| Compound | Space group | Method | Result |
|---|---|---|---|
| Sc2IrPd3Ge4 | P-4m2, no. 115 | r2SCAN | Sc 3d PDOS per atom integrated over occupied states 1.8; occupied Sc 3d band centre relative to E_F -1.93 eV; Pd 4d PDOS per atom integrated over occupied states 9.2; occupied Pd 4d band centre relative to E_F -3.96 eV; Ir 5d PDOS per atom integrated over occupied states 8.1; occupied Ir 5d band centre relative to E_F -3.24 eV |
| (Br3)(AsF6) | P-1 | r2SCAN+rVV10 | F 2p PDOS per atom integrated over occupied states 5.5; barycentre of the filled part of the F 2p band referenced to the valence band edge E_v -3.75 eV |
| KMnH2BP2O9 | P2_1/c, no. 14 | r2SCAN+U | B 2p PDOS per atom integrated over occupied states 1.1; barycentre of the filled part of the B 2p band referenced to the valence band edge E_v -7.71 eV; P 3p PDOS per atom integrated over occupied states 1.1; barycentre of the filled part of the P 3p band referenced to the valence band edge E_v -6.54 eV; O 2p PDOS per atom integrated over occupied states 5.0; barycentre of the filled part of the O 2p band referenced to the valence band edge E_v -4.27 eV |
| tetragonal double perovskite Ba2HoTaO6 | - | r2SCAN | Ba 5p PDOS per atom integrated over occupied states 5.9; barycentre of the filled part of the Ba 5p band referenced to the valence band edge E_v -10.62 eV; Ho 5d PDOS per atom integrated over occupied states 1.4; barycentre of the filled part of the Ho 5d band referenced to the valence band edge E_v -2.38 eV; Ta 5d PDOS per atom integrated over occupied states 2.4; barycentre of the filled part of the Ta 5d band referenced to the valence band edge E_v -3.12 eV |